Computed values

MS-B86bl predicts that Mg5Pd (space group P4/mmm, no. 123) has a cell volume (Z = 1) of 124.8 Å³.
r²SCAN gives rutile GeO2 (space group P42/mnm) a unit cell volume (Z = 2) of 55.82 Å³ and a volume per atom of 9.304 Å³.
r2SCAN+U gives rutile-type F2Fe a cell volume V (6 atoms) of 73.56 Å³.
GGA-PBEsol gives AlGaSe5 (space group I-4, no. 82) a unit-cell volume of 332.6 Å³ and a number of atoms in the cell of 14.
rigid-ion Morse (force field) gives O8Ti3Zr (space group P2/m, no. 10) a cell volume of 132.6 Å³, a number of formula units Z of 1 and a volume per atom of 11.05 Å³.
r2SCAN+rVV10 gives Eu3InP3 (space group Pnma, no. 62) a unit cell volume of 707.3 Å³ and a number of formula units Z of 4.
r2SCAN+U predicts that AlCoLi2O4 (space group R-3m, no. 166) has a unit cell volume (hexagonal axes) of 191.5 Å³ and a number of atoms in the cell of 24.
r²SCAN predicts that Lu2O5Sr3Te (space group P4/mmm, no. 123) has a volume of the conventional unit cell (Z = 1) of 208.7 Å³.
SevenNet-l3i5 (machine-learned potential) gives L21 Fe2GeMn a conventional cell volume of 185.1 Å³, a number of formula units Z of 4 and a volume per atom of 11.57 Å³.
r2SCAN+D3(BJ) gives Bi2Se3 (space group C2/m, no. 12) a conventional cell volume (20 atoms) of 575.3 Å³.
PET-OMAD-S+D3(BJ) (machine-learned potential) predicts that O8Sn3Ti (space group I-42m, no. 121) has a volume of the unit cell (Z = 2) of 259.2 Å³.
r²SCAN predicts that ordered Na1.5Li0.5O (space group P-4m2, no. 115) has a unit cell volume of 74.90 Å³ and a number of atoms in the cell of 6.
PBE+D3 gives CuAu-type BiNa a unit cell volume (Z = 1) of 55.38 Å³.
HSE gives InPd (space group R-3m, no. 166) a unit cell volume (hexagonal axes, Z = 3) of 105.1 Å³ and a volume per atom of 17.51 Å³.
r2SCAN+rVV10 gives C8H5F (space group P21/c) a unit cell volume of 580.2 Å³ and a number of atoms in the cell of 56.
GGA-PBEsol gives SnSiO4 (space group P63) a unit cell volume of 230.3 Å³ and a number of formula units Z of 2.
r2SCAN0 predicts that B2O5Th (space group C2/c, no. 15) has a cell volume V of 805.1 Å³ and a number of atoms in the cell of 64.
GGA-PBE predicts that face-centered cubic Nb has a unit-cell volume (4 atoms) of 74.73 Å³.
r2SCAN+rVV10 gives BCoFO2 (space group C2, no. 5) a cell volume (Z = 2) of 103.0 Å³ and a volume per atom of 10.30 Å³.
HSE gives Ba2SnTcO6 (space group P4/mmm) a cell volume (10 atoms) of 135.0 Å³ and a volume per atom of 13.50 Å³.
revM06 gives AlNaTe2 (space group I-42d, no. 122) (remark: doubtful: it relaxed to a cell whose proportions differ from the given one's by over 8%) a cell volume of 526.9 Å³ and a number of atoms in the cell of 16.
HSE gives Cd6S3Se2Te (space group P3m1, no. 156) a unit-cell volume (12 atoms) of 338.5 Å³.
GGA-PBE predicts that wurtzite SiGe (space group P63mc) has a unit-cell volume of 88.29 Å³ and a number of formula units Z of 2.
r2SCAN0 gives Be31CoO32 (space group Fmm2, no. 42) a volume of the unit cell of 1828 Å³ and a number of atoms in the cell of 256.